Calculated properties

According to r2SCAN with spin–orbit coupling, monoclinic Ag2SiTe3 (Cc, No. 9) (remark: The undoped crystal's own electrons and holes change the coefficient by 10 μV/K or more up to 10¹⁸ per cm³ at 600 K and up to 10¹⁹ at 900 K, and the second set's often at heavier doping and lower temperature too. Those values hang on the gap, and on giving electrons and holes the same relaxation time. r2SCAN usually makes a gap too narrow. HSE06 gives these bands a gap of 0.94 eV) has an undoped thermopower S at room temperature with relaxation time inversely proportional to the DOS of -927 uV/K, an undoped thermopower S at 600 K with relaxation time inversely proportional to the DOS of -479 uV/K and an undoped thermopower S at 900 K with relaxation time inversely proportional to the DOS of -318 uV/K.
At the r2SCAN with HSE06 band edges level, interstitial H in fergusonite LuNbO4 (C2/c) shows an E(1+/1-) - E_VBM of 3.95 eV and an E_CBM - E(1+/1-) of 1.27 eV.
According to r2SCAN+rVV10 and r2SCAN, Mo2Se3S (P3m1) (remark: signs depend on the cell's orientation) has a piezoelectric charge constant (d15) of 1.7 pC/N, a piezoelectric charge constant (d22) of 0.0 pC/N, a piezoelectric charge constant (d31) of -0.1 pC/N and a piezoelectric charge constant (d33) of 2.9 pC/N.
At the DFT-r2SCAN level, Cd3Hg2ZnTe6 (Cm) (-1.5% biaxial strain in the (001) plane) shows an E_strained − E_unstrained of 3.598 meV/atom and a mean in-plane stress (negative in compression) of -1.061 GPa.
According to DFT-r2SCAN, cubic Mn7Fe (Fm-3m, No. 225) has a volume of 13 A^3/atom.
At the r2SCAN+rVV10 level, triclinic C11H12O5S (P-1, No. 2) shows a ratio of bulk modulus to shear modulus of 2.57, a longitudinal speed of sound of 3.78 km s⁻¹, a transverse sound velocity of 1.91 km s⁻¹, an average sound speed v_avg of 2.14 km s⁻¹, a Debye characteristic temperature of 304 K and a κ_min of 0.96 W/m·K.
At the DFT-r2SCAN level, orthorhombic Ca2ZnP2 (Cmc21, No. 36) shows a splitting of the top two valence bands of 0.05 eV.
According to r2SCAN with HSE06 band edges, La_{Ga} in orthorhombic NaLaGa4S8 (Fddd, No. 70) (32h site at (0.09, 0.3, 0.25)) has a zero-phonon line for electron capture in charge state +1 of 2.15 eV, a Franck-Condon shift d_FC for capture of an electron by a center of charge +1 of 0.63 eV, a vertical emission energy for radiative electron capture by the +1 state of 1.52 eV and an emission linewidth at room temperature for electron capture by the +1 charge state of 0.44 eV.
According to a dielectric-dependent hybrid with spin–orbit coupling, the K0.5Na0.5TaO3/BaTiO3 heterojunction grown on AgSbO3(001) has a valence-band offset (first layer minus the second layer) of -0.480 eV, a theoretical E_g(first layer) of 4.013 eV and a theoretical E_g(second layer) of 3.203 eV.
According to DFT-r2SCAN, orthorhombic GaPO4 (C2221, No. 20) (temp. 300 K) has a 100 × F_cubic/F_harmonic at classical thermal displacements of 13.
According to r2SCAN+rVV10, monoclinic BaAgBiS3 (P21/m, No. 11) has an elastic tensor component C11 of 57.4 GPa, an elastic tensor component C12 of 38.0 GPa, an elastic tensor component C13 of 32.7 GPa, an elastic tensor component C22 of 102 GPa, an elastic tensor component C23 of 32.1 GPa and an elastic tensor component C33 of 94.2 GPa.
According to DFT-r2SCAN, the (010) surface of TiNbRu3Al (Amm2) (4.3 Å film) has a WF of 4.6 eV.